Simulation summary

Calculations on forsterite (Mg2SiO4) in Pnma with DFT-r2SCAN yield a G (polycrystalline average) of 85.4 GPa, a polycrystalline elastic modulus E of 211 GPa, a C11 of 210 GPa, a C12 of 74.6 GPa, a C13 of 70.3 GPa and a C33 of 340 GPa. When it is measured, the shear modulus is 81 GPa (forsterite) and the Young's modulus is 201.39 GPa (forsterite). Calculations on Ge$_7$Pd$_{12}$Sr$_2$ in P$\bar{6}$, no. 174 with DFT-r2SCAN yield an atomic volume of 17.0 Å3/atom.